Compound & Space group & Functional & Result \\
\hline
SnSr2O4 & Pbam, no. 55 & DFT-r2SCAN & volume of the conventional unit cell (Z = 2) 207.3 Å³; volume per atom 14.81 Å³ \\
Sn9Si7 & Cm, no. 8 & DFT-r2SCAN & volume of the conventional unit cell 896.7 Å³; number of formula units Z 2; volume per atom 28.02 Å³ \\
NaH2PO4 & Fdd2 & DFT-r2SCAN & volume of the conventional unit cell (Z = 8) 632.3 Å³ \\
Ga2Pb6Ca3Sr & R3m, no. 160 & DFT-r2SCAN & volume of the conventional unit cell (hexagonal axes) 1075 Å³; number of atoms in the cell 36; volume per atom 29.87 Å³ \\
Al2PtNb & P4/mmm, no. 123 & DFT-HSE06 & volume of the conventional unit cell 61.82 Å³; number of atoms in the cell 4 \\
K2CsBr3 & P-3m1, no. 164 & DFT-r2SCAN & volume of the conventional unit cell 239.9 Å³; number of formula units Z 1 \\
AlSc3YN5 & Imm2, no. 44 & SevenNet-l3i5 (machine-learned potential) & volume of the conventional unit cell (20 atoms) 234.4 Å³; volume per atom 11.72 Å³ \\
SrKI3 & P4/mbm, no. 127 & DFT-PBE & volume of the conventional unit cell (Z = 2) 498.4 Å³ \\
Mo5V3 & P4/mmm, no. 123 & DFT-HSE06 & volume of the conventional unit cell 115.2 Å³; number of atoms in the cell 8 \\
GaIrTaLi & F-43m, no. 216 & DFT-PBEsol & volume of the conventional unit cell 225.8 Å³; number of atoms in the cell 16; volume per atom 14.11 Å³ \\
Cu2PtSc5 & I4/mcm, no. 140 & DFT-r2SCAN & volume of the conventional unit cell 621.1 Å³; number of atoms in the cell 32; volume per atom 19.41 Å³ \\
MoWTaN3 & P-6, no. 174 & DFT-PBEsol & volume of the conventional unit cell (Z = 1) 65.26 Å³ \\
Be2CaPAs & I4mm, no. 107 & DFT-r2SCAN & volume of the conventional unit cell 165.7 Å³; number of formula units Z 2 \\
Sn2ZnY6 & P-62m, no. 189 & DFT-r2SCAN & volume of the conventional unit cell (9 atoms) 255.5 Å³ \\
beta-Li3PO4 & Pmn2_1, no. 31 & RPBE & volume of the conventional unit cell 168.4 Å³; number of atoms in the cell 16 \\
HoTlSiS4 & P2_1/m, no. 11 & r2SCAN+rVV10 & volume of the conventional unit cell 333.2 Å³; number of formula units Z 2 \\
SrBa2SbO6 & R-3, no. 148 & DFT-r2SCAN & volume of the conventional unit cell (hexagonal axes) 490.8 Å³; number of atoms in the cell 30 \\
CoMnS & F-43m, no. 216 & revTPSS & volume of the conventional unit cell (Z = 4) 155.4 Å³ \\
Li2GeSe3 & Imm2, no. 44 & DFT (LDA) & volume of the conventional unit cell (12 atoms) 267.4 Å³ \\
Nb7Cu3Pb4 & Immm & r2SCAN+U & volume of the conventional unit cell (56 atoms) 1151 Å³ \\
WRu2Cu & Fm-3m & HISS & volume of the conventional unit cell 215.9 Å³; number of formula units Z 4; volume per atom 13.49 Å³ \\
BaMoO2F & P4/mmm & r2SCAN+U & volume of the conventional unit cell (Z = 1) 73.20 Å³ \\
TaKTe2 & P2_1/m, no. 11 & r2SCAN+rVV10 & volume of the conventional unit cell 222.5 Å³; number of formula units Z 2 \\
Hg2CdSeTe2 & Cm & DFT-r2SCAN & volume of the conventional unit cell (Z = 2) 399.8 Å³ \\